compound, space group, method, result
LuTaSe4, P2/c, BEEF-vdW, unit cell volume (12 atoms) 303.5 Å³; volume per atom 25.29 Å³
Ti6GeSb2, P-62m, DFT-r2SCAN, unit cell volume 161.8 Å³; number of atoms in the cell 9
Fe3AlSiGe, P4/mmm, DFT-r2SCAN, volume of the conventional unit cell 132.1 Å³; number of formula units Z 2; volume per atom 11.00 Å³
Cd2Zn4Se3Te3, P3m1, DFT (LDA), unit cell volume 320.0 Å³; number of atoms in the cell 12